Compound, Symmetry, System, Theory, Remark, Result
BaZr2S3, #164, -, "r2SCAN+rVV10, for the best-conducting or the mean polarisation", above a zero of ε1 at 2.93 eV that is too damped to count, energy of the lowest plasmon for the best-conducting or the mean polarisation 13.01 eV
PrPdSb2, #129, -, r2SCAN+rVV10, 4f levels left out, calculated band gap 0.00 eV
SrGaTaO5, #15, -, HSE06, -, calculated band gap 5.25 eV
rocksalt SrS, #225, -, PBEsol, -, mean electron effective mass 0.40 m_e
Sr4NiTaO8, P4/nmm, -, r2SCAN+U, -, volume 13.8 Å³/atom
Ga2AlP2As, #156, -, PBE, -, calculated band gap 1.21 eV
CeLu2WO6, #146, -, r2SCAN, -, largest atomic moment 1.30 μB; magnetisation 0.00 T; lead of parallel spins over the best other order -6 meV per magnetic atom
Lu3Cu4Sn4, #12, (20-1) surface, r2SCAN, "on (20−1), nearest to Lu and Sn", barrier to splitting adsorbed NH3 in r2SCAN 1.23 eV; transition-state energy for splitting NH3 in r2SCAN -0.07 eV; energy of NH3's fragments side by side in r2SCAN -0.89 eV
Cs2NiPdCl6, #225, -, r2SCAN+U+rVV10, -, net magnetic moment 0.00 μB/atom
NaMnF4, P21/c, -, r2SCAN+U+rVV10, -, density 3.38 g/cm³; energy above competing phases -25 meV/atom
Zr2NiAl3, #194, -, r2SCAN, -, largest atomic moment 0.48 μB; magnetisation 0.20 T; size of the spin polarisation at Fermi level 44 %; lead of parallel spins over the best other order 21 meV per magnetic atom
cubic Rb2Te, -, -, PET-OMAD-S (machine-learned potential), -, volume 49.9 Å³/atom